{"formula": "chalcopyrite GaAlAs2", "xc": "r²SCAN", "frequency-pressure slope of the highest phonon mode [cm-1/GPa]": 6.1, "Grüneisen parameter of the highest-frequency mode": 1.23, "minimum Grüneisen coefficient of vibrational modes with wavenumbers of at least 50 cm-1": -1.1, "volumetric elastic modulus [GPa]": 74}
{"formula": "silver(I) orthoborate", "sg": "R-3c", "xc": "r²SCAN", "frequency-pressure slope of the highest phonon mode [cm-1/GPa]": 5.3, "Grüneisen parameter of the highest-frequency mode": 0.23, "volumetric elastic modulus [GPa]": 55}
{"formula": "MoAl5", "sg": "P6322", "xc": "r²SCAN", "frequency-pressure slope of the highest phonon mode [cm-1/GPa]": 4.4, "Grüneisen parameter of the highest-frequency mode": 1.39, "minimum Grüneisen coefficient of vibrational modes with wavenumbers of at least 50 cm-1": 1.1, "volumetric elastic modulus [GPa]": 133}
{"formula": "TiP-type ZrAs", "sg": "P63/mmc", "xc": "r²SCAN", "frequency-pressure slope of the highest phonon mode [cm-1/GPa]": 3.2, "Grüneisen parameter of the highest-frequency mode": 1.55, "minimum Grüneisen coefficient of vibrational modes with wavenumbers of at least 50 cm-1": 1.4, "volumetric elastic modulus [GPa]": 126}